Crystal; Symmetry; Theory; Result
NaPa2WO8; Cmmm; r²SCAN; "site moments (Pa) 0.10 μB; site moments (W) 0.35 μB"
hexagonal Ti3IrGa5; P-62m, no. 189; PBEsol; resistivity at 300 K 96.6 μΩ cm